Calculated properties

| Formula | Symmetry | Functional | Result |
|---|---|---|---|
| NiSnF6 | R-3, rhombohedral | hybrid DFT (HSE06) | lowest zone-center optical phonon frequency (negative if imaginary) 97.32 cm^-1 |
| SrFeF5 | P21/c, monoclinic | r2SCAN+U and HSE06 | highest polar longitudinal optical phonon frequency 607 cm^-1 |